DFT results

According to r2SCAN, PdSnS (P2_13, no. 198) has a DOS effective mass md* of the conduction band of 3.4 m0, a Nc at 300 K of 1.6e+20 cm⁻³, a splitting between the lowest and second-lowest conduction bands of 0.09 eV, a mh of 0.45 m0, a mh* (DOS) of 2.4 m0 and a 300 K effective density of valence-band states NV of 9.1e+19 cm⁻³. At the LDA level, Y2O2BrI (P4mm, no. 99) shows a minimum optical phonon frequency ω_min at the Γ point (imaginary modes negative) of 67.84 1/cm. At the r2SCAN level, Co3Ga2Al (P4/mmm, no. 123) shows a volume-normalized absorption cross section of a small nanosphere in water (400–700 nm) of 20 μm²/μm³ and a volume-normalized absorption cross section of a small nanosphere in water (700–1350 nm) of 6.7 μm²/μm³. At the r2SCAN level, Ca3RhAu2 (Pnma, no. 62) shows an E_f of -0.67 eV/atom. According to r2SCAN, the (111) facet of WGa2 (Cmcm, no. 63) has a work function Φ of 4.57 eV. At the r2SCAN level, CeOsGeH2 (Cmcm, no. 63) shows an abs(m_spin) on Ce (SOC) of 0.74 μB and a spin contribution to the total magnetic moment with SOC of 0.74 μB per formula unit. At the r2SCAN level, lanthanum zinc pentaborate (LaZnB5O10) (P2_1/c, no. 14) shows a modulus of rigidity of 74.0 GPa, an E of 192 GPa, a ν of 0.30, a mass density of 4.36 g/cc, a B of 158 GPa and a universal anisotropy factor AU of 0.57. At the r²SCAN + SOC level, holes in the valence band of Mg2Ge3O8 (C2/m, no. 12) shows a maximum power factor per unit relaxation time (PF/τ) at 300 K of 24 ×10¹⁰ W/(m K² s), a maximum power factor per unit relaxation time (PF/τ) at 600 K of 38 ×10¹⁰ W/(m K² s) and a maximum power factor per unit relaxation time (PF/τ) at 900 K of 42 ×10¹⁰ W/(m K² s). According to r2SCAN, Sc2Mg3Fe2 (Cmmm, no. 65) has a 3d-projected electron count per Sc site in the occupied bands of 2.0, an occupied Sc 3d band centre relative to EF of -1.57 eV, a 3d-projected electron count per Fe site in the occupied bands of 6.8 and an occupied Fe 3d band centre relative to EF of -2.37 eV. According to r2SCAN, Hf4Ni3Pd (Pmm2, no. 25) has a product of resistivity and electron mean free path along the least favourable axis of 17.9 ×10⁻¹⁶ Ω m². At the r²SCAN+rVV10 level, Hf3ZrS8 (R-3m) shows a ratio of bulk modulus to shear modulus of 1.79, a longitudinal sound velocity vL of 3.50 km s⁻¹, a sound velocity vT (shear mode) of 1.98 km s⁻¹, an average elastic wave velocity vm of 2.21 km s⁻¹, a Debye temp. of 231 K and a minimal lattice thermal conductivity (k_min) of 0.51 W/m·K. At the r²SCAN+rVV10 level, InAlP2Se8 (P222, no. 16) shows a centroid of the occupied Se 4p PDOS (E_VBM = 0) of -2.31 eV. At the r²SCAN+rVV10 level, indium(001) on niobium(100) shows a work of separation of 3.00 J m⁻², a minimum interfacial distance of 2.98 Å and a ΔΦ (In relative to Nb) of 0.328 eV. At the r²SCAN+rVV10 level, the (001) facet of Cu2HgSnTe2Se2 (C2, no. 5) (outermost layer half a plane of Hg, subsurface Te) shows a scalar surface stress ½ Tr f (positive if tensile) of 0.3 N/m. At the r2SCAN level, titanium diarsenide (TiAs2) (Pnma, no. 62) shows a mean atoms-in-molecules (AIM) charge on Ti of 1.45 e and a mean atoms-in-molecules (AIM) charge on As of -0.73 e. According to PBEsol, rock-salt CdS (Fm-3m) (+1% biaxial strain in the (110) plane, other dimensions held) has a minimum optical phonon frequency ω_min at the Γ point (imaginary modes negative) of 122.7 1/cm. At the r2SCAN level, NbPt6Zn (P4/mmm, no. 123) shows a plasma frequency ωp of 3.32 eV, an RMS Fermi velocity of 3.60 ×10⁵ m/s, an interconnect figure of merit ρλ of 18.2 ×10⁻¹⁶ Ω m², a lowest plasma frequency ωp of 3.19 eV, a largest intraband plasma frequency of 3.39 eV and a resistivity scaling figure of merit ρλ for the best axis of 17.8 ×10⁻¹⁶ Ω m². According to r2SCAN, A15 Cr3Ir has a plasma frequency ωp of 2.61 eV, an RMS Fermi velocity of 1.94 ×10⁵ m/s and an interconnect figure of merit ρλ of 14.9 ×10⁻¹⁶ Ω m². According to r2SCAN, the (10-1) surface of Ba4LuYGa2O10 (P-1) has a γ_surf of 1.16 J m⁻². According to r2SCAN, the (130) surface of V3C (Cmcm) has a work function Φ of 4.15 eV. According to r2SCAN, CuNb4S8 (P6_3/mmc, no. 194) has a volume per atom of 18.2 A^3/atom. At the PET-OMat-S (machine-learned potential) level, NbCr2C2N (Amm2) (on the lattice of NbW2C2N) shows a minimum optical phonon frequency ω_min at the Γ point (imaginary modes negative) of 158.0 1/cm. At the r2SCAN level, AgCuGa2S2Te2 (C2, no. 5) shows a computed band-gap energy of 0.77 eV. According to HSE06, substitutional iron on the vanadium site in Tl3VSe4 (I-43m, no. 217) has an ε(0/+1) − Ev of 0.51 eV, an Ec − ε(0/+1) of 1.80 eV, an ε(-1/0) − Ev of 0.70 eV, an Ec − ε(-1/0) of 1.61 eV, an ε(-2/-1) − Ev of 0.84 eV and an Ec − ε(-2/-1) of 1.46 eV. At the r²SCAN+rVV10 level, the (103) facet of Ag2MgSnTe4 (I-4, no. 82) (outermost layer Te, subsurface Mg, Te and Ag and, on the other side, outermost layer Sn, subsurface Te and Ag) shows an avg. surface energy γs of 0.46 J m⁻² and an isotropic part of the mean tensile surface stress of 0.1 N/m. At the r2SCAN level, Sr2NiGa7 (P-4m2, no. 115) shows a DOS at the Fermi level of 0.36 per eV per atom. At the HSE06 level, LaMnO3 (Pm-3m) shows a highest Mn on-site moment magnitude within atom-centered spheres of 3.45 μB. In the lab, LaMnO3 (orthorhombic, Pnma) shows an ordered moment of 3.7 μB (for Mn, 4.2 K). According to r2SCAN, La2Al2GeS8 (Cmc2_1, no. 36) (300 K) has a phonon frequency below which 50% of the heat is carried of 37 1/cm and a phonon frequency below which 90% of the heat is carried of 119 1/cm. According to HSE06, Ca5Cr3O13 (P1, no. 1) has a highest Cr on-site moment magnitude within atom-centered spheres of 0.77 μB. At the r²SCAN+U level, cubic manganese hexafluorozirconate shows a 3d-projected electron count per Mn site in the occupied bands of 5.1, a centroid of the occupied Mn 3d PDOS (E_VBM = 0) of -1.31 eV, a 4d-projected electron count per Zr site in the occupied bands of 1.5, a centroid of the occupied Zr 4d PDOS (E_VBM = 0) of -5.12 eV, a 2p-projected electron count per F site in the occupied bands of 5.6 and a centroid of the occupied F 2p PDOS (E_VBM = 0) of -4.14 eV. At the r²SCAN+rVV10 level, CsSmS2 (R-3m) shows a lattice vibrational free energy at 50 K of 27 meV per atom, a lattice vibrational free energy at 100 K of 21 meV per atom, a lattice vibrational free energy at 200 K of -2 meV per atom, a lattice vibrational free energy at 298 K of -36 meV per atom, a lattice vibrational free energy at 600 K of -185 meV per atom and a lattice vibrational free energy at 1000 K of -441 meV per atom. At the r²SCAN+U level, Sr4Mn3O10 (Cmce) (at 300 K) shows a third-order anharmonic force in classically sampled thermal configurations as a percent of the harmonic force of 14, a % of heat-carrying phonon scattering from 4ph processes of 14 and a coherence contribution to lattice thermal conductivity in percent of 26.